At the GGA-PBEsol level, body-centered cubic Mo shows a unit cell volume (2 atoms) of 30.73 Å³.

At the PET-MAD-S 1.6 (machine-learned potential) level, HfTaNbWSi₂ in No. 38 shows a unit-cell volume of 387.2 Å³ and a number of atoms in the cell of 24.

At the MACE-MPA-0 (machine-learned potential) level, CuHg₂AlS₄ in No. 121 shows a cell volume V (16 atoms) of 364.2 Å³.

According to PET-OMAD-S (machine-learned potential), alpha-AlF₃ has a conventional cell volume (hexagonal axes, Z = 6) of 268.5 Å³.

According to r²SCAN+rVV10, Cs₂MgBr₄ in No. 139 has a conventional cell volume of 502.3 Å³ and a number of atoms in the cell of 14.

According to r²SCAN+rVV10, C₃H₅N₃O₅Sr in No. 46 has a cell volume of 613.4 Å³ and a number of atoms in the cell of 68.

At the optB88-vdW level, ThRh₃ in No. 221 shows a unit cell volume of 70.68 Å³, a number of formula units Z of 1 and a volume per atom of 17.67 Å³.

According to r²SCAN+U, KCoCl₄ in No. 22 has a cell volume (24 atoms) of 1097 Å³.